DFT (PBEsol) gives SrMg2Bi2 [P-3m1] a unit cell volume of 156.9 Å³ and a number of atoms in the cell of 5.

SevenNet-l3i5 (machine-learned potential) gives Li2MgCl4 [Cmmm] a volume of the unit cell of 282.1 Å³ and a number of formula units Z of 2.